Compound  Symmetry  Functional  Result
Hf2PtN  Cmcm  r²SCAN  cell volume V 238.6 Å³; number of atoms in the cell 16
ZnN2F2  C2/m  r²SCAN+D3(BJ)  unit cell volume 137.9 Å³; number of formula units Z 2
YSc3O6  Ia-3  PBE0  unit cell volume 1006 Å³; number of atoms in the cell 80
Ti2C  Fd-3m  r²SCAN  cell volume V (48 atoms) 640.8 Å³